{"formula": "anti-NiAs-type rhodium monoboride", "xc": "r²SCAN", "net magnetic moment [μB per atom]": 0.00}